Calculated properties

DFT-r2SCAN predicts that Rb2Cu2TeS [P2_1/m, No. 11] has a formation energy of -0.73 eV atom⁻¹.
DFT-HSE06 gives Ba5(BO3)3F [Pnma, No. 62] a formation energy of -3.00 eV atom⁻¹.